Calculated properties

LaInSn2 (P4/mmm); r2SCAN meta-GGA; orbital-resolved DOS at E_F for La 5d (eV⁻¹ per La atom) 0.38; orbital-resolved DOS at E_F for La 4f (eV⁻¹ per La atom) 0.15; orbital-resolved DOS at E_F for In 5s (eV⁻¹ per In atom) 0.14; orbital-resolved DOS at E_F for In 5p (eV⁻¹ per In atom) 0.22; orbital-resolved DOS at E_F for Sn 5s (eV⁻¹ per Sn atom) 0.047; orbital-resolved DOS at E_F for Sn 5p (eV⁻¹ per Sn atom) 0.39
TlPb2TaO6 (C2/m); r2SCAN meta-GGA; ΔE_hull 65 meV/atom; cohesive energy per atom 5.05 eV/atom; crystal density 10.42 g/cm^3; formation energy per atom including spin-orbit coupling -1.698 eV/atom
CuGa5S8 (C2); r2SCAN meta-GGA (remark: signs depend on the cell's orientation); linear electrooptic coefficient r12 (ionic term) -0.61 pm/V; linear electrooptic coefficient r32 (ionic term) 0.63 pm/V; linear electrooptic coefficient r43 (ionic term) 0.61 pm/V; linear electrooptic coefficient r61 (ionic term) -0.55 pm/V; linear electrooptic coefficient r63 (ionic term) -0.04 pm/V; linear electrooptic coefficient r22 (ionic term) -0.03 pm/V
HfNb4O8 (P63/mmc); r2SCAN meta-GGA; modulus of rigidity 114 GPa; modulus of elasticity 279 GPa
MgTe (R-3m), freestanding sheet, 2-layer; rVV10; cleavage energy 0.27 J/m²
Ta3Cu2 (I4/mmm); HSE06 hybrid DFT; cell volume per atom 15.7 A^3/atom
KMoCl6 (Cm); HSE06 hybrid DFT; theoretical electronic band gap 1.41 eV
Fm-3m RbCl(100) on Pmn21 Cu2CdGeS4(110); r2SCAN+rVV10 with HSE06 band edges; VBO (RbCl − Cu2CdGeS4) -2.45 eV; CBO (RbCl − Cu2CdGeS4) 2.15 eV
ScZnIn (P63mc); r2SCAN meta-GGA; closest Zn–In contact distance 2.66 angstrom; closest Sc–Zn contact distance 2.90 angstrom
RbAu3Tl4 (P4/mmm); r2SCAN meta-GGA; (ρλ)_max (worst transport axis) 28.8 ×10⁻¹⁶ Ω m²
Sn5Te6 (R-3m); PBEsol + SOC; electron–phonon coupling constant λ 0.49; Σλ_ν/λ for the three lowest phonon branches (ν = 1–3) 20 %; critical temperature for superconductivity 0.47 K; T_c (anisotropic) 0.48 K; T_c^McMillan 0.57 K; Tc (Allen-Dynes) 0.58 K
AsSe2 (C2/m); HSE06 + SOC; Seebeck coefficient S of the undoped material in its most conductive direction at 600 K -71 μV K⁻¹; Seebeck coefficient S of the undoped material in its most conductive direction at 900 K -11 μV K⁻¹; undoped Seebeck coefficient along the second-best conducting direction at 600 K -295 μV K⁻¹; undoped Seebeck coefficient along the second-best conducting direction at 900 K -123 μV K⁻¹; zero-doping Seebeck coefficient at 600 K in the third most conductive principal direction -548 μV K⁻¹; zero-doping Seebeck coefficient at 900 K in the third most conductive principal direction -393 μV K⁻¹
NiCr2TiO6 (R3); PBEsol+DMFT; long-time d-shell moment in the paramagnet (maximum over sites) 2.895 μ_B; largest instantaneous d-shell magnetic moment 3.045 μ_B
Sr8Pd2N (C2/m); r2SCAN+rVV10; net spin moment 0.08 μB/atom
Zr2Ag2GeSiAs2 (P-4m2); r2SCAN meta-GGA; wavelength of the dip in R(λ) 450 nm; reflectivity at the dip wavelength 46 %
BiSeCl (Pnma); r2SCAN+rVV10 (remark: without LO-TO splitting); highest Γ-point phonon frequency 216 1/cm
TlNi2Se2 (I4/mmm); r2SCAN meta-GGA; wavelength of the dip in R(λ) 620 nm; reflectivity at the dip wavelength 31 %
TiOF (P4/mmm); r2SCAN+D4 (remark: the magnetic order is undecided); net spin moment 0.00 μB/atom
Rb2SiTe2S (P-1); r2SCAN+rVV10 shifted to the HSE06 gap; refractive index in the long-wavelength limit 2.08; high-frequency dielectric constant 4.32; optical constant n at 589 nm 2.19; Δn (long-wavelength limit) 0.254; birefringence at 589 nm 0.340; direct absorption edge (α = 1 μm⁻¹) 3.13 eV
KFe(SeO4)2 (C2/m); HSE06 hybrid DFT; max. abs. magnetic moment per Fe atom (within atomic spheres) 4.07 μ_B
Cd4ZnHgTe6 (P1); r2SCAN meta-GGA; formation energy per atom -0.50 eV/atom
CuZrF6 (I4/mmm); r2SCAN+U; cell volume per atom 16.2 A^3/atom
γ-Ge3N4 (Fd-3m), N vacancy; DD-RSH-CAM; triple donor level (3+/2+) above E_v 1.10 eV; triple donor level (3+/2+) below E_c 2.74 eV; double donor level (2+/+) above E_v 1.23 eV; double donor level (2+/+) below E_c 2.61 eV; donor level (+/0) above E_v 3.10 eV; donor ionization energy (+/0) 0.73 eV
Nb8Ga (Fmmm); r2SCAN meta-GGA; Im ε_inter at ħω = 3 eV 15; Im ε_inter at ħω = 5 eV 15
orthorhombic CaHfO3, element: O, hole: whole; r2SCAN, with a whole hole; position of the first maximum in the first derivative of the full-core-hole O K-edge XAS spectrum 532.4 eV; position of the first O K-edge XANES peak (full core hole) 532.9 eV; σ_abs at the first O K-edge XAS peak (FCH) 1.213 Mb; position of the most intense feature in the oxygen K-edge spectrum calculated with a full 1s hole 532.9 eV
CaB4O7 (Pmn21); r2SCAN meta-GGA; crystal density 3.35 g/cm^3; formation energy with respect to competing phases 6 meV/atom; cohesive energy per atom 6.69 eV/atom
Ba6AgN (R-3), B_i[0] center, 32-atom cell, chemical potentials of the pure elements; SevenNet-l3i5 (machine-learned potential); ΔE_f -0.12 eV
GaRuSbO6 (P42nm); r2SCAN meta-GGA; closest Ga–O contact distance 1.96 angstrom; closest Ru–O contact distance 1.97 angstrom; closest Sb–O contact distance 1.99 angstrom
Ni8GaB2 (C2/m); r2SCAN meta-GGA; unscreened Drude plasma energy 3.54 eV; lowest bare plasma energy over all polarisations 3.22 eV; lowest plasmon energy ħω_pl 14.65 eV; quasi-static Q_LSPR (−ε_1/ε_2) at 633 nm 0.42; solar absorptance at zero transmittance 36 %; T_vis of a 10 nm film 27 %
Ta3Mo13 (Amm2); r2SCAN meta-GGA; N(E_F) with SOC 0.48 per eV per atom
CuGaCOCl4 (P-1); r2SCAN+rVV10; elastic stiffness C24 0.6 GPa; elastic stiffness C25 -0.5 GPa; elastic stiffness C26 2.0 GPa; elastic stiffness C34 -0.3 GPa; elastic stiffness C35 0.6 GPa; elastic stiffness C36 0.7 GPa
NbV3Ru2 (Cmmm); r2SCAN meta-GGA; EFG V_zz (Nb) -4.99 ×10²¹ V/m²; η_Q(Nb) 0.55; absolute value of the nuclear quadrupole coupling constant of niobium 38.6 MHz; highest ν_NQR(Nb) 6.27 MHz; EFG V_zz (Ru) 4.23 ×10²¹ V/m²; η_Q(Ru) 0.17